PtNiSi2 (P4mm) / SevenNet-l3i5 (machine-learned potential) (remark: doubtful: it relaxed to a cell whose proportions differ from the given one's by over 8%) / unit-cell volume 52.17 Å³ / number of formula units Z 1 / volume per atom 13.04 Å³
tetragonal ordered GaP0.25Sb0.75 (P-4m2) / PBEsol / unit cell volume 209.8 Å³ / number of atoms in the cell 8
cubic Mg2SiO4 (magnesium orthosilicate) (Fd-3m) / PBEsol / unit cell volume (56 atoms) 531.1 Å³ / volume per atom 9.485 Å³
Sr3Al2MoO9 (P-3m1) / rMS-RPBEl / cell volume V 175.6 Å³ / number of atoms in the cell 15
Ni3V2O8 (Cmce) / B3LYP / volume of the unit cell 571.5 Å³ / number of formula units Z 4
monoclinic V3Ni9Cu3Zn (P21/m) / r2SCAN / volume of the unit cell (32 atoms) 355.5 Å³
tetragonal WRu3FeSi5 (P4mm) / MACE-MPA-0 (machine-learned potential) / volume of the unit cell 124.8 Å³ / number of atoms in the cell 10
orthorhombic Ba4GeO3 (Cmcm) / r2SCAN / cell volume (32 atoms) 768.0 Å³
TlLuP2S6 (P21) / r2SCAN / unit-cell volume (Z = 2) 473.6 Å³ / volume per atom 23.68 Å³
triclinic SnGeSeS3 (P1) / SevenNet-0 (machine-learned potential) / unit-cell volume 172.6 Å³ / number of formula units Z 1 / volume per atom 28.77 Å³
trigonal Rb2HfCl6 (rubidium hafnium chloride) (P-3m1) / r2SCAN-L / unit-cell volume (Z = 1) 250.2 Å³
Sr2Ca3Mg2 (Cmmm) / r2SCAN / unit cell volume (14 atoms) 565.2 Å³